First-principles data

Formula & Symmetry & Functional & Ag-projected mean phonon frequency [cm⁻¹] & Zn-projected mean phonon frequency [cm⁻¹] & Ga-projected mean phonon frequency [cm⁻¹] & O-projected mean phonon frequency [cm⁻¹] \\
\hline
AgZn2GaO4 & I-42m & r2SCAN meta-GGA & 81 & 173 & 247 & 447 \\